First-principles data

According to r2SCAN, Y3Au4In7 (C2/m) has an average Y Bader charge of 1.72 e, an average Au Bader charge of -1.43 e and an average In Bader charge of 0.08 e.

At the r2SCAN level, Ca5Pd2Au (I4/mcm) shows an average Ca Bader charge of 1.27 e, an average Pd Bader charge of -1.88 e and an average Au Bader charge of -2.49 e.

At the r2SCAN+rVV10 level, neptunium diantimonide (Cmce) shows an average Np Bader charge of 1.41 e and an average Sb Bader charge of -0.71 e.

According to r2SCAN, LiAg2Bi3S6 (C2/m) has an average Li Bader charge of 0.91 e, an average Ag Bader charge of 0.49 e, an average Bi Bader charge of 1.34 e and an average S Bader charge of -0.99 e.